Calculated properties

Compound	Space group	Case	Method	Remark	Result
CuAl2-type dimolybdenum boride(103) surface	-	-	DFT-r2SCAN	-	γ_surf 3.23 J/m2
U2CuNiP4	P-4m2	1 + 1 superlattice	PET-OMat-S (machine-learned potential)	-	shear modulus (VRH average) 73.64 GPa; VRH Young's modulus 185.6 GPa; highest Γ-point phonon frequency of the simulation cell 353.6 cm-1; ν (Hill average) 0.261; aggregate compressional wave velocity VP 4.950 km/s; isotropic aggregate VS 2.817 km/s
monoclinic NbW₄Mo	C2/m, monoclinic	-	DFT-r2SCAN	-	worst-axis resistivity scaling figure of merit ρ0 × λ 10.0 ×10⁻¹⁶ Ω m²
CaGeO3	I41/a	O vacancy, site 16f at 0.07 0.33 0.03, in the growth that favours it most	r2SCAN with HSE06 band edges	further charges may be stable	formation energy (EF = Eg/2) 0.60 eV